Computed values

Compound	Space group	Theory	Remark	Result
Sc2Mg2PtCuZn2	P-4m2	r2SCAN meta-GGA	-	unit cell volume (Z = 1) 134.8 Å³
YScN2	R-3m	DFT-LDA	-	volume of the unit cell (hexagonal axes, 12 atoms) 149.6 Å³; volume per atom 12.46 Å³
AsSb3Se4Te2	Pm	rev-vdW-DF2	-	unit cell volume (10 atoms) 287.6 Å³; volume per atom 28.76 Å³
LaAuBi2	P4/nmm	optB86b-vdW	-	cell volume (8 atoms) 221.0 Å³
NbTcBe4 intermetallic	F-43m	r2SCAN meta-GGA	-	volume of the conventional unit cell 252.7 Å³; number of formula units Z 4
Hg3GeO4	P1	SevenNet-0 (machine-learned potential)	-	volume of the unit cell (Z = 1) 156.5 Å³
MnSe2O6	P21/c	r2SCAN meta-GGA	-	cell volume V 250.3 Å³; number of formula units Z 2; volume per atom 13.91 Å³
Na2S (sodium sulfide)	P63/mmc	DFT (PBE)	-	unit cell volume 126.2 Å³; number of atoms in the cell 6; volume per atom 21.03 Å³
Sr2GaNbO6	I4/m	r2SCAN meta-GGA	-	volume of the conventional unit cell 245.2 Å³; number of atoms in the cell 20; volume per atom 12.26 Å³
Ta8In intermetallic	I4/mmm	DFT (PBEsol)	-	volume of the unit cell 324.6 Å³; number of atoms in the cell 18
CsSc4Ir2Sn2 intermetallic	P4/mmm	r2SCAN meta-GGA	-	unit cell volume 247.4 Å³; number of formula units Z 1; volume per atom 27.49 Å³
AgCu3O2 (silver copper oxide)	R-3m	DFT (PBE)	-	unit cell volume (hexagonal axes) 266.0 Å³; number of atoms in the cell 18; volume per atom 14.78 Å³
W2V2Ge3Si5	Pm	optB88-vdW	-	cell volume V 171.3 Å³; number of formula units Z 1
argyrodite-type Ag8SiS6	Pna21	optB88-vdW	it relaxed far from the starting structure	unit cell volume 1206 Å³; number of atoms in the cell 60
Zr3Ru2Si4	C2/m	DFT (PBEsol)	-	volume of the unit cell 290.7 Å³; number of formula units Z 2; volume per atom 16.15 Å³
RbPa2S5 (rubidium protactinium sulfide)	Immm	r2SCAN+rVV10	-	volume of the unit cell 404.2 Å³; number of formula units Z 2; volume per atom 25.26 Å³
Ba2MoO5 (barium molybdenum oxide)	Pna21	r2SCAN meta-GGA	-	volume of the unit cell 495.4 Å³; number of atoms in the cell 32
CaSn intermetallic	Cmcm	r2SCAN meta-GGA	-	unit cell volume (Z = 4) 242.6 Å³
Al3GaSe8 (aluminum gallium selenide)	P1	HSE06+D3(BJ)	-	unit cell volume 291.1 Å³; number of formula units Z 1
diopside (CaMgSi2O6)	-	HSEsol	-	unit-cell volume (40 atoms) 431.6 Å³; volume per atom 10.79 Å³
ScMgLa2 intermetallic	Pmm2	HSEsol	-	volume of the conventional unit cell 117.9 Å³; number of formula units Z 1
RbSr2Ca3	P4/mmm	DFT (PBEsol)	-	unit cell volume (6 atoms) 297.8 Å³
wurtzite GeSi	-	r2SCAN meta-GGA	-	unit-cell volume 85.20 Å³; number of atoms in the cell 4
Sc3BiSe4Cl4	Cm	r2SCAN+D3(BJ)-ATM	-	volume of the unit cell 637.5 Å³; number of formula units Z 2
Sr2Au2O7 (strontium gold oxide)	Imma	r2SCAN meta-GGA	-	cell volume V (44 atoms) 592.7 Å³
C15 NbCo2	Fd-3m	PBE+D3	-	volume of the conventional unit cell (24 atoms) 295.4 Å³
CrV2C2	P4/mbm	DFT (PBE)	-	volume of the conventional unit cell 90.60 Å³; number of atoms in the cell 10; volume per atom 9.060 Å³
AgSn	P4/mmm	DFT (PBEsol)	-	conventional cell volume 41.66 Å³; number of atoms in the cell 2; volume per atom 20.83 Å³
Al3AsBi2	P3m1	r2SCAN meta-GGA	-	unit-cell volume (6 atoms) 173.1 Å³; volume per atom 28.86 Å³
TaIn2O4 (tantalum indium oxide)	Imma	r2SCAN meta-GGA	-	unit cell volume (28 atoms) 444.5 Å³
BaSr2AlO4F	I4/mcm	DFT (PBEsol)	-	cell volume V (36 atoms) 523.0 Å³
In2AlAs2Sb	C2/m	PET-OMAD-S (machine-learned potential)	-	unit-cell volume 271.2 Å³; number of formula units Z 2